Calculated properties

SevenNet-l3i5 (machine-learned potential) predicts that SrCd2As2 in P-3m1 has a unit-cell volume of 133.1 Å³, a number of formula units Z of 1 and a volume per atom of 26.61 Å³.

r2SCAN predicts that Ta3B2S2 in P-6m2 has a unit-cell volume (Z = 1) of 89.60 Å³.